r2SCAN+rVV10 run on Sc4C3 (space group I-43d) finished: density = 3.87 g/cm³, energy above competing phases = -64 meV/atom, cohesive energy = 6.38 eV/atom